According to rigid-ion Morse (force field), BaTiO3 in Amm2 (remark: doubtful) has a cell volume of 128.2 Å³ and a number of atoms in the cell of 10.
According to PW91, beta-SbO2 in C2/c has a cell volume of 323.5 Å³ and a number of atoms in the cell of 24.
According to DFT-PBEsol, InAgO in Cmme, orthorhombic has a cell volume (12 atoms) of 215.0 Å³.
According to DFT (r2SCAN), Cd in Fm-3m has a cell volume (4 atoms) of 87.06 Å³.
According to r2SCAN+rVV10, Na₃TeO₃F₃ in R3, rhombohedral has a cell volume (hexagonal axes) of 391.5 Å³ and a number of formula units Z of 3.
At the r2SCAN+rVV10 level, W₂Mo₃Ni in Pmmm, orthorhombic shows a cell volume of 90.37 Å³ and a number of formula units Z of 1.
According to hybrid DFT (HSE06), MgSc₂Ir in P4/mmm, tetragonal has a cell volume (4 atoms) of 82.26 Å³ and a volume per atom of 20.57 Å³.
At the r2SCAN+rVV10 level, Ba₃In₂S₅Cl₂ in Imm2, orthorhombic shows a cell volume of 718.6 Å³ and a number of formula units Z of 2.
According to PET-OMat-S (machine-learned potential), Li4AgInSn2 in R-3m has a cell volume (hexagonal axes) of 446.6 Å³, a number of formula units Z of 3 and a volume per atom of 18.61 Å³.
At the r2SCAN+U level, MnCr₂O₅ in C2/c, monoclinic shows a cell volume (Z = 4) of 313.0 Å³.
At the r2SCAN+U level, Mo₂O₂(PO₄)(P₂O₇) in Cc, monoclinic shows a cell volume of 1117 Å³, a number of atoms in the cell of 72 and a volume per atom of 15.52 Å³.
At the hybrid DFT (HSE06) level, Pt₅Sn in C2/m, monoclinic shows a cell volume of 190.1 Å³ and a number of atoms in the cell of 12.
According to PET-OMAD-S (machine-learned potential), SnSi₁₁ in Cm, monoclinic has a cell volume of 504.7 Å³ and a number of formula units Z of 2.
According to DFT (r2SCAN), GdTe in Fm3̄m, cubic has a cell volume of 241.3 Å³ and a number of formula units Z of 4.
At the PBE+D3(BJ) level, AlB₃N₃As in Pmm2, orthorhombic shows a cell volume (Z = 1) of 140.2 Å³ and a volume per atom of 17.53 Å³.
At the r2SCAN+rVV10 level, Na2MoTcO6 in P21/c shows a cell volume of 221.0 Å³, a number of atoms in the cell of 20 and a volume per atom of 11.05 Å³.